First-principles data

According to r2SCAN meta-GGA, ScZrZnIn [Pmmm, orthorhombic] has an electrons per atom (filled shells, Sc 3d) of 1.9, a band centre from the Fermi level (filled shells, Sc 3d) of -1.59 eV, an electrons per atom (filled shells, Zr 4d) of 3.4, a band centre from the Fermi level (filled shells, Zr 4d) of -1.63 eV, an electrons per atom (filled shells, Zn 3d) of 9.9 and a band centre from the Fermi level (filled shells, Zn 3d) of -7.16 eV.

According to r2SCAN+U, MnPtTeO6 [P-31c, trigonal] has an electrons per atom (filled shells, Mn 3d) of 5.1, a band centre from the valence band top (filled shells, Mn 3d) of -2.12 eV, an electrons per atom (filled shells, Pt 5d) of 7.6, a band centre from the valence band top (filled shells, Pt 5d) of -3.77 eV, an electrons per atom (filled shells, Te 5s) of 0.8 and a band centre from the valence band top (filled shells, Te 5s) of -10.21 eV.

At the r2SCAN meta-GGA level, Sr2Pt5Si3 [Ibam, orthorhombic] shows an electrons per atom (filled shells, Pt 5d) of 9.1, a band centre from the Fermi level (filled shells, Pt 5d) of -3.82 eV, an electrons per atom (filled shells, Si 3p) of 2.9 and a band centre from the Fermi level (filled shells, Si 3p) of -4.21 eV.

According to r2SCAN meta-GGA, Y2CoAu [P4/mmm, tetragonal] has an electrons per atom (filled shells, Y 4d) of 2.2, a band centre from the Fermi level (filled shells, Y 4d) of -2.06 eV, an electrons per atom (filled shells, Co 3d) of 7.8, a band centre from the Fermi level (filled shells, Co 3d) of -1.93 eV, an electrons per atom (filled shells, Au 5d) of 9.6 and a band centre from the Fermi level (filled shells, Au 5d) of -5.06 eV.

According to r2SCAN meta-GGA, Hf3NiPd2Ga3 [P-6, hexagonal] has an electrons per atom (filled shells, Ga 4s) of 1.1, a band centre from the Fermi level (filled shells, Ga 4s) of -7.13 eV, an electrons per atom (filled shells, Ga 4p) of 2.5 and a band centre from the Fermi level (filled shells, Ga 4p) of -3.09 eV.

At the r2SCAN meta-GGA level, HfGaAl [Cmmm, orthorhombic] shows an electrons per atom (filled shells, Al 3p) of 2.0 and a band centre from the Fermi level (filled shells, Al 3p) of -3.92 eV.

According to r2SCAN+rVV10, ScVTe2O8 [P21/c, monoclinic] has an electrons per atom (filled shells, Te 5p) of 1.8, a band centre from the valence band top (filled shells, Te 5p) of -4.18 eV, an electrons per atom (filled shells, O 2p) of 4.9 and a band centre from the valence band top (filled shells, O 2p) of -2.45 eV.

At the r2SCAN+U+rVV10 level, Rb3Ag2NiBr9 [P-3m1] shows an electrons per atom (filled shells, Rb 4p) of 6.0, a band centre from the Fermi level (filled shells, Rb 4p) of -9.79 eV, an electrons per atom (filled shells, Ag 4d) of 9.6, a band centre from the Fermi level (filled shells, Ag 4d) of -3.73 eV, an electrons per atom (filled shells, Ni 3d) of 8.3 and a band centre from the Fermi level (filled shells, Ni 3d) of -3.89 eV.

According to r2SCAN meta-GGA, D022 VNi3 [I4/mmm] has an electrons per atom (filled shells, V 3d) of 3.9, a band centre from the Fermi level (filled shells, V 3d) of -2.68 eV, an electrons per atom (filled shells, Ni 3d) of 8.8 and a band centre from the Fermi level (filled shells, Ni 3d) of -2.31 eV.

At the r2SCAN meta-GGA level, NiRu3As4 [Pm, monoclinic] shows an electrons per atom (filled shells, Ni 3d) of 8.8, a band centre from the Fermi level (filled shells, Ni 3d) of -2.23 eV, an electrons per atom (filled shells, Ru 4d) of 7.4, a band centre from the Fermi level (filled shells, Ru 4d) of -2.70 eV, an electrons per atom (filled shells, As 4s) of 1.6 and a band centre from the Fermi level (filled shells, As 4s) of -12.06 eV.

At the r2SCAN+rVV10 level, Bi2AlTe2BrCl4 [C2/c, monoclinic] shows an electrons per atom (filled shells, Te 5p) of 4.1, a band centre from the valence band top (filled shells, Te 5p) of -1.82 eV, an electrons per atom (filled shells, Br 4p) of 5.5, a band centre from the valence band top (filled shells, Br 4p) of -2.24 eV, an electrons per atom (filled shells, Cl 3p) of 5.5 and a band centre from the valence band top (filled shells, Cl 3p) of -2.83 eV.

At the r2SCAN meta-GGA level, Sc4PSe3 [Cmmm, orthorhombic] shows an electrons per atom (filled shells, Sc 3d) of 1.9, a band centre from the Fermi level (filled shells, Sc 3d) of -3.28 eV, an electrons per atom (filled shells, P 3p) of 4.1, a band centre from the Fermi level (filled shells, P 3p) of -3.80 eV, an electrons per atom (filled shells, Se 4p) of 4.8 and a band centre from the Fermi level (filled shells, Se 4p) of -4.95 eV.

At the r2SCAN meta-GGA level, Y2AgIn [P4/mmm, tetragonal] shows an electrons per atom (filled shells, In 5p) of 2.4 and a band centre from the Fermi level (filled shells, In 5p) of -2.02 eV.

At the r2SCAN meta-GGA level, CaLaPt2Zn2 [P-3m1, trigonal] shows an electrons per atom (filled shells, Zn 3d) of 10 and a band centre from the Fermi level (filled shells, Zn 3d) of -7.46 eV.

At the r2SCAN meta-GGA level, CaMgGa6 [Pmm2] shows an electrons per atom (filled shells, Ga 4s) of 1.2, a band centre from the Fermi level (filled shells, Ga 4s) of -6.16 eV, an electrons per atom (filled shells, Ga 4p) of 2.3 and a band centre from the Fermi level (filled shells, Ga 4p) of -3.66 eV.

According to r2SCAN meta-GGA, Ag2Au8In3 [C2/m, monoclinic] has an electrons per atom (filled shells, In 5p) of 2.3 and a band centre from the Fermi level (filled shells, In 5p) of -3.99 eV.

At the r2SCAN meta-GGA level, InPaGe2O8 [I-4m2, tetragonal] shows an electrons per atom (filled shells, O 2p) of 4.9 and a band centre from the valence band top (filled shells, O 2p) of -1.95 eV.

At the r2SCAN meta-GGA level, Ba2Cu2AlF12 [P-1, triclinic] shows an electrons per atom (filled shells, F 2p) of 5.7 and a band centre from the valence band top (filled shells, F 2p) of -3.64 eV.

At the r2SCAN meta-GGA level, Ho2Si4CN6 [P21/c, monoclinic] shows an electrons per atom (filled shells, N 2p) of 4.4 and a band centre from the valence band top (filled shells, N 2p) of -2.72 eV.

At the r2SCAN+rVV10 level, NbTe2I2 [C2/m] shows an electrons per atom (filled shells, Nb 4d) of 4.2, a band centre from the valence band top (filled shells, Nb 4d) of -2.45 eV, an electrons per atom (filled shells, Te 5s) of 1.8, a band centre from the valence band top (filled shells, Te 5s) of -11.45 eV, an electrons per atom (filled shells, Te 5p) of 4.0 and a band centre from the valence band top (filled shells, Te 5p) of -3.25 eV.

According to r2SCAN meta-GGA, SrZn2GaSn [I4mm, tetragonal] has an electrons per atom (filled shells, Sn 5s) of 1.6, a band centre from the Fermi level (filled shells, Sn 5s) of -7.65 eV, an electrons per atom (filled shells, Sn 5p) of 3.8 and a band centre from the Fermi level (filled shells, Sn 5p) of -2.58 eV.

According to r2SCAN meta-GGA, HgRh2S4 [Fd-3m, cubic] has an electrons per atom (filled shells, Hg 5d) of 9.9, a band centre from the valence band top (filled shells, Hg 5d) of -6.84 eV, an electrons per atom (filled shells, Rh 4d) of 7.8, a band centre from the valence band top (filled shells, Rh 4d) of -2.49 eV, an electrons per atom (filled shells, S 3p) of 4.5 and a band centre from the valence band top (filled shells, S 3p) of -3.51 eV.

According to r2SCAN meta-GGA, InGa3 [Fm-3m, cubic] has an electrons per atom (filled shells, Ga 4p) of 1.7 and a band centre from the Fermi level (filled shells, Ga 4p) of -4.04 eV.

According to r2SCAN+U+rVV10, RbKCoBr4 [P21/m] has an electrons per atom (filled shells, Rb 4p) of 6.0, a band centre from the valence band top (filled shells, Rb 4p) of -9.31 eV, an electrons per atom (filled shells, K 3p) of 6.0, a band centre from the valence band top (filled shells, K 3p) of -12.03 eV, an electrons per atom (filled shells, Co 3d) of 7.3 and a band centre from the valence band top (filled shells, Co 3d) of -2.98 eV.

At the r2SCAN meta-GGA level, KZnBr3·2H2O [P21/c, monoclinic] shows an electrons per atom (filled shells, K 3p) of 6.0, a band centre from the valence band top (filled shells, K 3p) of -11.58 eV, an electrons per atom (filled shells, Zn 3d) of 10, a band centre from the valence band top (filled shells, Zn 3d) of -4.99 eV, an electrons per atom (filled shells, O 2p) of 5.0 and a band centre from the valence band top (filled shells, O 2p) of -4.68 eV.

At the r2SCAN+rVV10 level, C4H8O2S2 [P21/c, monoclinic] shows an electrons per atom (filled shells, S 3p) of 2.8 and a band centre from the valence band top (filled shells, S 3p) of -4.50 eV.

According to r2SCAN meta-GGA, La3Co4Si4 [I-43m, cubic] has an electrons per atom (filled shells, Si 3p) of 2.9 and a band centre from the Fermi level (filled shells, Si 3p) of -3.02 eV.

At the r2SCAN meta-GGA level, Nb7B4C4 [Immm, orthorhombic] shows an electrons per atom (filled shells, Nb 4d) of 4.0, an electrons per atom (filled shells, B 2p) of 2.4, an electrons per atom (filled shells, C 2p) of 3.2 and a band centre from the Fermi level (filled shells, C 2p) of -4.48 eV.

According to r2SCAN meta-GGA, Fe7Co [Im-3m, cubic] has an electrons per atom (filled shells, Fe 3d) of 6.8, a band centre from the Fermi level (filled shells, Fe 3d) of -2.32 eV, an electrons per atom (filled shells, Co 3d) of 7.8 and a band centre from the Fermi level (filled shells, Co 3d) of -2.47 eV.

According to r2SCAN+rVV10, RbSnP [P63mc, hexagonal] has an electrons per atom (filled shells, Rb 4p) of 6.0, a band centre from the valence band top (filled shells, Rb 4p) of -12.23 eV, an electrons per atom (filled shells, Sn 5s) of 1.6, a band centre from the valence band top (filled shells, Sn 5s) of -6.65 eV, an electrons per atom (filled shells, Sn 5p) of 2.4 and an electrons per atom (filled shells, P 3p) of 3.9.

At the r2SCAN meta-GGA level, Ag3ZnIn2 [C2/c, monoclinic] shows an electrons per atom (filled shells, In 5p) of 2.6 and a band centre from the Fermi level (filled shells, In 5p) of -3.34 eV.

According to r2SCAN meta-GGA, KPrP4O12 [C2/c] has an electrons per atom (filled shells, O 2p) of 5.0 and a band centre from the valence band top (filled shells, O 2p) of -2.80 eV.